First-principles data

Within r2SCAN+U, Na9Tl3NiCo7W6O32 (#8) is found to have a volume of 14 Å³/atom.